Calculated properties

| Crystal | Symmetry | Functional | Result |
|---|---|---|---|
| tetragonal Al2ZnTa | P4/mmm, No. 123 | SevenNet-l3i5 (machine-learned potential) | G_Hill 38.09 GPa; Young's modulus (Voigt–Reuss–Hill average) 103.7 GPa; total-energy difference E − E_I4/mmm -32.84 meV atom⁻¹; Hill-averaged Poisson ratio 0.362; polycrystalline longitudinal sound velocity 4.682 km s⁻¹; polycrystalline shear wave velocity 2.180 km s⁻¹ |
| cubic TaMn2Si | Fm-3m, No. 225 | r²SCAN | net magnetization 0.2 μB/atom |